DFT results

[r2SCAN+U] VOF (vanadium(III) oxyfluoride) (Pnma): first-neighbor distance r(V–O) = 2.01 angstrom, first-neighbor distance r(V–F) = 2.08 angstrom
[r2SCAN] YSi₃ (Cmcm): Si–Si nearest-neighbor distance = 2.35 angstrom, first-neighbor distance r(Y–Si) = 2.91 angstrom
[r2SCAN] Cu₂Au₈Al (C2/m): first-neighbor distance r(Cu–Au) = 2.66 angstrom, first-neighbor distance r(Au–Al) = 2.68 angstrom
[r2SCAN+rVV10] Ag5GaTe6 (C2/m): first-neighbor distance r(Ag–Te) = 2.77 angstrom, first-neighbor distance r(Ga–Te) = 2.81 angstrom
[r2SCAN] NbMnFeAl (F-43m): first-neighbor distance r(Mn–Al) = 2.66 angstrom, first-neighbor distance r(Nb–Fe) = 2.66 angstrom, first-neighbor distance r(Nb–Mn) = 2.66 angstrom
[r2SCAN] LaNi₂Ge₂ (P4/nmm): first-neighbor distance r(Ni–Ge) = 2.41 angstrom, first-neighbor distance r(La–Ni) = 3.20 angstrom
[r2SCAN] Cs₂OsH₇ (C2/c): first-neighbor distance r(Os–H) = 1.65 angstrom, first-neighbor distance r(Cs–H) = 2.94 angstrom
[r2SCAN] Ca2Au3Ga (Cm): first-neighbor distance r(Au–Ga) = 2.57 angstrom, first-neighbor distance r(Ca–Au) = 3.05 angstrom
[r2SCAN] Sr₃YPd₈ (R3m): Pd–Pd nearest-neighbor distance = 2.71 angstrom, first-neighbor distance r(Y–Pd) = 3.18 angstrom, first-neighbor distance r(Sr–Pd) = 3.19 angstrom
[r2SCAN] RhPt3Sn4 (P2/m): first-neighbor distance r(Rh–Sn) = 2.70 angstrom, first-neighbor distance r(Pt–Sn) = 2.71 angstrom
[r2SCAN+U] Cs₂LiCr₃F₁₂ (R-3m): first-neighbor distance r(Cr–F) = 1.87 angstrom, first-neighbor distance r(Li–F) = 2.04 angstrom, first-neighbor distance r(Cs–F) = 3.07 angstrom
[r2SCAN] Ti₄CrMn₅ (P4/mmm): first-neighbor distance r(Ti–Mn) = 2.59 angstrom, first-neighbor distance r(Cr–Mn) = 2.60 angstrom
[r2SCAN] CrTh3N6 (Cmc21): first-neighbor distance r(Cr–N) = 1.73 angstrom, first-neighbor distance r(Th–N) = 2.28 angstrom
[r2SCAN+rVV10] BaBi (P6₃/mmc): Bi–Bi nearest-neighbor distance = 3.40 angstrom, first-neighbor distance r(Ba–Bi) = 3.60 angstrom
[r2SCAN+U] CrPaZrO₆ (P-31c): first-neighbor distance r(Cr–O) = 2.08 angstrom, first-neighbor distance r(Zr–O) = 2.11 angstrom, first-neighbor distance r(Pa–O) = 2.18 angstrom
[r2SCAN+rVV10] K₂HgSnS₄ (C2): first-neighbor distance r(Sn–S) = 2.37 angstrom, first-neighbor distance r(Hg–S) = 2.39 angstrom, first-neighbor distance r(K–S) = 3.04 angstrom
[r2SCAN+rVV10] PtAt₂Br₂ (Cmmm): first-neighbor distance r(Pt–Br) = 2.49 angstrom, first-neighbor distance r(Pt–At) = 2.77 angstrom
[r2SCAN] Pd₂AgB (R3m): first-neighbor distance r(Pd–B) = 2.12 angstrom, first-neighbor distance r(Pd–Ag) = 2.87 angstrom
[r2SCAN+rVV10] Sr2Au4GeSb3 (P-4m2): first-neighbor distance r(Au–Sb) = 2.66 angstrom, first-neighbor distance r(Au–Ge) = 2.74 angstrom, first-neighbor distance r(Sr–Sb) = 3.51 angstrom
[r2SCAN] LaIn₃ (I4/mmm): In–In nearest-neighbor distance = 3.32 angstrom, first-neighbor distance r(La–In) = 3.33 angstrom
[r2SCAN] V6Mo3Cr (P21/m): first-neighbor distance r(V–Cr) = 2.57 angstrom, first-neighbor distance r(V–Mo) = 2.58 angstrom, V–V nearest-neighbor distance = 2.58 angstrom
[r2SCAN] Mg₆Pd₃Ag (P2₁/m): first-neighbor distance r(Mg–Pd) = 2.67 angstrom, first-neighbor distance r(Mg–Ag) = 2.82 angstrom, Mg–Mg nearest-neighbor distance = 2.83 angstrom
[r2SCAN] PtCu₈Au₂ (Immm): Cu–Cu nearest-neighbor distance = 2.51 angstrom, first-neighbor distance r(Cu–Au) = 2.56 angstrom, first-neighbor distance r(Pt–Cu) = 2.56 angstrom
[r2SCAN] AgGeTeO6 (C2/c): first-neighbor distance r(Ge–O) = 1.87 angstrom, first-neighbor distance r(Te–O) = 1.90 angstrom, first-neighbor distance r(Ag–O) = 2.18 angstrom